Q: What does r2SCAN shifted to the HSE06 gap give for strontium tellurate in C2/c, monoclinic?
A: The real part of the refractive index at 589 nm with the electric field 45° off the a axis is 1.85, the index of refraction along b at a wavelength of 589 nm is 1.89 and the n at 589 nm along the indicatrix axis 11° from the crystallographic c axis is 1.93.

Task: estimate the r2SCAN shifted to the HSE06 gap result for Sm2SiO4Te in Pbcm, orthorhombic.
Answer: real part of the refractive index for E ∥ a at 589 nm 2.50, index of refraction along b at a wavelength of 589 nm 2.54 and index of refraction for c-polarized light (589 nm) 2.45

Q: What does r2SCAN shifted to the HSE06 gap give for LaAu2S4O16 in C2/m, monoclinic?
A: The real part of the refractive index at 589 nm with the electric field 13° off the a axis is 1.69, the n at 589 nm along the indicatrix axis 32° from the crystallographic c axis is 1.94 and the index of refraction along b at a wavelength of 589 nm is 2.12.

Q: What does r2SCAN+rVV10 shifted to the HSE06 gap give for C11H16N4O2S in P-1?
A: The real part of the refractive index at 589 nm with the electric field 40° off the a axis is 1.59, the n at 589 nm along the indicatrix axis 46° from the crystallographic c axis is 1.82 and the index of refraction at 589 nm for light polarized almost perpendicular to the ac-plane is 1.95.

Task: estimate the r2SCAN+U+rVV10 shifted to the HSE06 gap result for RbCrGe2Cl8 in P-3.
Answer: ordinary refractive index at 589 nm 2.07 and index of refraction for c-polarized light (589 nm) 2.01

Task: estimate the r2SCAN+rVV10 shifted to the HSE06 gap result for NH4Be(NH3)F3·NH3 in P212121, orthorhombic.
Answer: real part of the refractive index for E ∥ a at 589 nm 1.43, index of refraction along b at a wavelength of 589 nm 1.41 and index of refraction for c-polarized light (589 nm) 1.42

Task: estimate the r2SCAN+U+rVV10 shifted to the HSE06 gap result for MnBi2Cl8 in C2/m, monoclinic.
Answer: n at 589 nm along the indicatrix axis 30° from the crystallographic c axis 2.13, real part of the refractive index at 589 nm with the electric field 34° off the a axis 2.25 and index of refraction along b at a wavelength of 589 nm 2.28

Q: What does r2SCAN shifted to the HSE06 gap give for AgMoO6P in P21/c, monoclinic?
A: The real part of the refractive index at 589 nm with the electric field 4° off the a axis is 2.05, the index of refraction along b at a wavelength of 589 nm is 2.16 and the refractive index at 589 nm for light polarized nearly perpendicular to the ab plane is 2.27.

Task: estimate the r2SCAN+rVV10 shifted to the HSE06 gap result for C28H29ClCuN3O4 in P1, triclinic.
Answer: real part of the refractive index at 589 nm with the electric field 28° off the a axis 1.71, n at 589 nm along the indicatrix axis 17° from the crystallographic c axis 1.82 and refractive index at 589 nm for light polarized at 41° to b 1.86

Task: estimate the r2SCAN shifted to the HSE06 gap result for BeHgSe2 in Pna21, orthorhombic.
Answer: real part of the refractive index for E ∥ a at 589 nm 2.94, index of refraction along b at a wavelength of 589 nm 3.18 and index of refraction for c-polarized light (589 nm) 3.17

Task: estimate the r2SCAN+rVV10 shifted to the HSE06 gap result for InSmRb2I6 in R3, rhombohedral.
Answer: ordinary refractive index at 589 nm 2.15 and index of refraction for c-polarized light (589 nm) 2.10

Q: What does r2SCAN+rVV10 shifted to the HSE06 gap give for Np2O2IBr in P4mm, tetragonal?
A: The ordinary refractive index at 589 nm is 2.43 and the index of refraction for c-polarized light (589 nm) is 2.24.

Q: What does r2SCAN shifted to the HSE06 gap give for KSc3Cr2O14H6 in R-3m, rhombohedral?
A: The ordinary refractive index at 589 nm is 1.93 and the index of refraction for c-polarized light (589 nm) is 1.98.

Q: What does r2SCAN shifted to the HSE06 gap give for NbMgF6 in C2/m, monoclinic?
A: The real part of the refractive index at 589 nm with the electric field 9° off the a axis is 1.47, the refractive index at 589 nm for light polarized nearly perpendicular to the ab plane is 1.49 and the index of refraction along b at a wavelength of 589 nm is 1.49.

Q: What does r2SCAN shifted to the HSE06 gap give for V2CaBa2O8 in R-3m, rhombohedral?
A: The ordinary refractive index at 589 nm is 1.99 and the index of refraction for c-polarized light (589 nm) is 2.03.

Task: estimate the r2SCAN shifted to the HSE06 gap result for Mo2SmTlO8 in P4/nnc, tetragonal.
Answer: ordinary refractive index at 589 nm 2.15 and index of refraction for c-polarized light (589 nm) 2.19

Q: What does r2SCAN+U shifted to the HSE06 gap give for Fe3AgCs2F12 in P-1, triclinic?
A: The index of refraction for c-polarized light (589 nm) is 1.55, the refractive index at 589 nm for light polarized at 31° to b is 1.57 and the refractive index at 589 nm normal to the bc plane is 1.66.

Q: What does r2SCAN shifted to the HSE06 gap give for SmLiP4O12 in C2/c, monoclinic?
A: The index of refraction along b at a wavelength of 589 nm is 1.61, the index of refraction at 589 nm approximately perpendicular to the bc-plane is 1.61 and the n at 589 nm along the indicatrix axis 3° from the crystallographic c axis is 1.64.

Q: What does r2SCAN shifted to the HSE06 gap + SOC give for PbLi2SiSe2S2 in C2, monoclinic?
A: The n at 589 nm along the indicatrix axis 49° from the crystallographic c axis is 2.99, the index of refraction along b at a wavelength of 589 nm is 3.17 and the real part of the refractive index at 589 nm with the electric field 11° off the a axis is 3.44.

Q: What does r2SCAN+rVV10 shifted to the HSE06 gap give for C32H28F6N8O4Zn in P-1, triclinic?
A: The real part of the refractive index at 589 nm with the electric field 4° off the a axis is 1.67, the refractive index at 589 nm for light polarized at 47° to b is 1.72 and the n at 589 nm along the indicatrix axis 47° from the crystallographic c axis is 1.76.

Task: estimate the r2SCAN+rVV10 shifted to the HSE06 gap result for NaH2ICl8 in C2/m, monoclinic.
Answer: real part of the refractive index at 589 nm with the electric field 8° off the a axis 2.22, index of refraction along b at a wavelength of 589 nm 2.23 and refractive index at 589 nm for light polarized nearly perpendicular to the ab plane 2.27

Task: estimate the r2SCAN+U+rVV10 shifted to the HSE06 gap result for MnNa3K3Cl8 in R-3m, rhombohedral.
Answer: ordinary refractive index at 589 nm 1.60 and index of refraction for c-polarized light (589 nm) 1.61

Q: What does r2SCAN shifted to the HSE06 gap give for PaAgSiO5 in C2/c, monoclinic?
A: The real part of the refractive index at 589 nm with the electric field 17° off the a axis is 1.85, the index of refraction along b at a wavelength of 589 nm is 1.89 and the n at 589 nm along the indicatrix axis 45° from the crystallographic c axis is 1.91.

Q: What does r2SCAN+rVV10 shifted to the HSE06 gap give for C15H17N3O3 in P-1, triclinic?
A: The real part of the refractive index at 589 nm with the electric field 22° off the a axis is 1.66, the n at 589 nm along the indicatrix axis 34° from the crystallographic c axis is 1.72 and the refractive index at 589 nm for light polarized at 56° to b is 1.90.

Q: What does r2SCAN+U shifted to the HSE06 gap give for IrNiBaO6 in P312, trigonal?
A: The ordinary refractive index at 589 nm is 2.72 and the index of refraction for c-polarized light (589 nm) is 2.64.

Q: What does r2SCAN shifted to the HSE06 gap give for K3B3O4(OH)4·2H2O in Cmc21?
A: The real part of the refractive index for E ∥ a at 589 nm is 1.54, the index of refraction along b at a wavelength of 589 nm is 1.53 and the index of refraction for c-polarized light (589 nm) is 1.51.

Q: What does r2SCAN+U shifted to the HSE06 gap give for CuMnSe2O8 in C2/m, monoclinic?
A: The index of refraction along b at a wavelength of 589 nm is 1.87, the real part of the refractive index at 589 nm with the electric field 23° off the a axis is 1.88 and the n at 589 nm along the indicatrix axis 29° from the crystallographic c axis is 1.95.

Task: estimate the r2SCAN+rVV10 shifted to the HSE06 gap result for AgPb2BrCl4 in C2/m.
Answer: n at 589 nm along the indicatrix axis 28° from the crystallographic c axis 2.20, real part of the refractive index at 589 nm with the electric field 49° off the a axis 2.33 and index of refraction along b at a wavelength of 589 nm 2.35

Q: What does r2SCAN shifted to the HSE06 gap give for Mg2BN2Br in C2/c, monoclinic?
A: The n at 589 nm along the indicatrix axis 3° from the crystallographic c axis is 1.80, the index of refraction along b at a wavelength of 589 nm is 1.86 and the index of refraction at 589 nm approximately perpendicular to the bc-plane is 2.03.

Q: What does r2SCAN shifted to the HSE06 gap + SOC give for Na2RbCsI4 in P2/m, monoclinic?
A: The index of refraction along b at a wavelength of 589 nm is 1.82, the real part of the refractive index for E ∥ a at 589 nm is 1.82 and the refractive index n for 589 nm light polarised normal to (001) is 1.84.

Task: estimate the r2SCAN shifted to the HSE06 gap result for VSrF7 in P21/m, monoclinic.
Answer: real part of the refractive index at 589 nm with the electric field 15° off the a axis 1.76, index of refraction along b at a wavelength of 589 nm 1.76 and n at 589 nm along the indicatrix axis 10° from the crystallographic c axis 1.77

Q: What does r2SCAN+rVV10 shifted to the HSE06 gap give for BeMgK2P2 in Ibam, orthorhombic?
A: The real part of the refractive index for E ∥ a at 589 nm is 2.74, the index of refraction along b at a wavelength of 589 nm is 2.62 and the index of refraction for c-polarized light (589 nm) is 2.74.